Calculated properties

Task: estimate the HSE06 with spin–orbit coupling result for electrons in BaSr3Bi2O [I4mm].
Answer: Seebeck coefficient at 900 K (doping 1e+18 per cm³) -346 μV/K, Seebeck coefficient at 900 K (doping 1e+19 per cm³) -283 μV/K and Seebeck coefficient at 900 K (doping 1e+20 per cm³) -126 μV/K

Q: What does r²SCAN give for AuNi₂Fe [I4/mmm, no. 139]?
A: The volume is 12.7 Å³/atom.

Q: What does r²SCAN give for Ni₅Si₂ [C2/c, no. 15]?
A: The interband ε2 (3 eV) is 9.4 and the interband ε2 (5 eV) is 8.1.

Task: estimate the HSE06 result for Ir₂CuO₆ [P321, no. 150].
Answer: computed band gap 0.00 eV

Q: What does r²SCAN give for U₂AsON [P3m1, no. 156]?
A: The quadrupole coupling size (O) is 0.610 MHz, the highest NQR line (O) is 0.171 MHz, the field gradient Vzz (N) is -0.76 ×10²¹ V/m², the field gradient's asymmetry (N) is 0.19, the quadrupole coupling size (N) is 0.376 MHz and the highest NQR line (N) is 0.301 MHz.

Task: estimate the r²SCAN+U result for Fe₂YBaO₅(112) surface [P4/mmm, no. 123] (top layer Fe, then 2 O, from the bulk band edges).
Answer: surface electron affinity 2.21 eV

Q: What does r²SCAN+rVV10 shifted to the HSE06 gap give for CdRb₂Br₃Cl [Immm, no. 71]?
A: The refractive index at long wavelengths is 1.74, the electronic permittivity is 3.03, the refractive index at 589 nm is 1.78, the birefringence at long wavelengths is 0.031, the birefringence at 589 nm is 0.037 and the Abbe number is 28.

As measured, CrSi2 (P6222) has a smallest direct gap of 0.67 eV (optical absorption).
Q: What does HSE06 give for C40 chromium disilicide?
A: The computed least direct gap is 1.61 eV.

Task: estimate the r²SCAN+rVV10 result for C₆H₄IN₃ [Cmce, no. 64].
Answer: mean Bader basin volume (C) 10.9 Å³, mean Bader basin volume (H) 4.6 Å³, mean Bader basin volume (N) 15.4 Å³ and mean Bader basin volume (I) 46.5 Å³

Q: What does r²SCAN give for Sn₃In₂Mg₃ [Immm, no. 71]?
A: The lattice constant a is 4.381 Å, the lattice constant b is 4.425 Å, the lattice constant c is 19.83 Å, the density is 5.690 g/cm³ and the mean distance to the nearest neighbour is 3.115 Å.

Task: estimate the HISS+SOC result for Al₂Sc₃Y₃N₈ [R3m, no. 160].
Answer: computed band gap 1.58 eV

Q: What does HSE06 give for Sc₃O₇As [R3m, no. 160]?
A: The energy of formation is -2.95 eV/atom.

Q: What does PBEsol give for IrTiO₄(110) surface [I4₁md, no. 109] (4.6 Å slab)?
A: The surface energy is 1.47 J/m2.

Task: estimate the r²SCAN result for TaTiCAs [P6̄m2, no. 187].
Answer: volume 13.7 Å³/atom

Q: What does r²SCAN give for ZnAl2Se3S [P1] (remark: without LO-TO splitting)?
A: The top optical phonon is 417 cm-1.

Measurements on CdTe (F-43m) find a = 6.482 Å (zincblende, 298 K) and a density of 5.86 g/cm³ (300 K).
Q: What does r²SCAN give for CdTe (cadmium telluride)?
A: The lattice constant a is 6.558 Å, the density is 5.652 g/cm³, the mean distance to the nearest neighbour is 2.840 Å, the shortest distance from Cd to its first shell of neighbours is 2.840 Å and the longest distance from Cd to its first shell of neighbours is 2.840 Å.

Q: What does HSE06 give for ZnRb₂SiTe₄ [I4̄2m, no. 121]?
A: The computed smallest direct gap is 2.118 eV.

Task: estimate the r²SCAN result for Ga₅Sc₃O₁₂ [Ia3̄d, no. 230].
Answer: rms displacement along one axis at 0 K (Sc) 0.045 Å, rms displacement along one axis at 0 K (Ga) 0.036 Å and rms displacement along one axis at 0 K (O) 0.054 Å

Task: estimate the r²SCAN result for the (010) surface of Y3HfN4 [Cmmm].
Answer: surface energy 1.27 J/m2

Task: estimate the r²SCAN result for Ni₁₃Tb₃B₂ [P6/mmm, no. 191].
Answer: bulk modulus 171 GPa

Q: What does PBEsol give for Sc substituting for Sr (13-fold site) in Ba5Sr5Mg2 [C2/m] (1 in 15)?
A: The density of states within about 0.4 eV of the Fermi level is 1.432 states/eV per atom.

Q: What does r²SCAN+U give for Sr2MnGe2O7 [P-421m]?
A: The vibrational free energy (50 K) is 62 meV/atom, the vibrational free energy (100 K) is 60 meV/atom, the vibrational free energy (200 K) is 47 meV/atom, the vibrational free energy (298 K) is 26 meV/atom, the vibrational free energy (600 K) is -75 meV/atom and the vibrational free energy (1000 K) is -263 meV/atom.

Q: What does r²SCAN give for Zr₄NS₅ [C2/m, no. 12]?
A: The field gradient Vzz (N) is -0.96 ×10²¹ V/m², the field gradient's asymmetry (N) is 0.36, the quadrupole coupling size (N) is 0.476 MHz and the highest NQR line (N) is 0.399 MHz.

Task: estimate the r²SCAN result for the (10-11) surface of MnFeGe [P-3m1] (ending in Mn over Ge).
Answer: work function 4.12 eV